First-principles data

* Cs2Te2 in Pbam: r²SCAN+rVV10 gap slope with pressure 28.1 meV/GPa, calculated gap slope with log volume -0.44 eV, calculated least direct gap slope with log volume -0.63 eV, hydrostatic bulk modulus 15.6 GPa
* TiTaO4 in I41md: r²SCAN+U gap slope with pressure -18.4 meV/GPa, calculated gap slope with log volume 4.14 eV, calculated least direct gap slope with log volume 4.08 eV, log moment slope with log volume 0.28, hydrostatic bulk modulus 225 GPa
* YB3O6 (yttrium metaborate) in Ibam: r2SCAN gap slope with pressure 39.9 meV/GPa, calculated gap slope with log volume -5.95 eV, calculated least direct gap slope with log volume -6.54 eV, hydrostatic bulk modulus 149 GPa
* Y5AgS8 in I-4: r2SCAN gap slope with pressure -41.3 meV/GPa, calculated gap slope with log volume 2.67 eV, hydrostatic bulk modulus 64.8 GPa
* C12H9ClN4OS in P-1: r²SCAN+rVV10 gap slope with pressure -99.5 meV/GPa, calculated gap slope with log volume 1.22 eV, calculated least direct gap slope with log volume 1.24 eV, hydrostatic bulk modulus 12.2 GPa
* Cs2KIn3F12 in R-3m: r2SCAN gap slope with pressure 29.9 meV/GPa, calculated gap slope with log volume -0.67 eV, calculated least direct gap slope with log volume -0.81 eV, hydrostatic bulk modulus 22.4 GPa
* Pb(VO)2(PO4)2 in P2_1/c: r²SCAN+U gap slope with pressure -4.6 meV/GPa, calculated gap slope with log volume 0.36 eV, calculated least direct gap slope with log volume 0.46 eV, log moment slope with log volume 0.21, hydrostatic bulk modulus 78.8 GPa
* Ag2InAlTe4 in I-4: r²SCAN+rVV10 gap slope with pressure 68.3 meV/GPa, calculated gap slope with log volume -3.22 eV, calculated least direct gap slope with log volume -3.22 eV, hydrostatic bulk modulus 47.1 GPa